First-principles data

Within r2SCAN, K2EuNb6F18 in R-3 is found to have a site moments (Eu) of 6.62 μB. Within r2SCAN, Mn3TiS6 in R3 is found to have a site moments (Ti) of 0.41 μB. Within r2SCAN, Zr2Co3Cu in P6_3/mmc is found to have a site moments (Zr) of -0.33 μB and a site moments (Co) of 1.62 μB. Within r²SCAN+U, BaGa2UBr8 in P2/m is found to have a site moments (U) of 1.97 μB. CaY in P-3m1 was studied in r2SCAN, where its site moments (Y) equals 0.35 μB. Within r²SCAN+rVV10, Ta3VMoSe10 in R3m is found to have a site moments (V) of 1.11 μB. Within r2SCAN, K2IrH2F8 in P2_1/c is found to have a site moments (Ir) of 0.50 μB. Within r²SCAN+rVV10, Cs2PaS3 in Cmcm is found to have a site moments (Pa) of 0.74 μB. Within r²SCAN+U, Cu3GeCl2F6 in C2/m is found to have a site moments (Cl) of 0.05 μB. RbK2PuI6 in R3 was studied in r²SCAN+U, where its site moments (Pu) equals 4.93 μB. Within r²SCAN+U, RbPuNbO6 in C2 is found to have a site moments (Pu) of 1.71 μB. Ce2AmBi3 in P-3m1 was studied in r²SCAN+rVV10, where its site moments (Ce) equals 0.91 μB and its site moments (Am) equals 6.41 μB.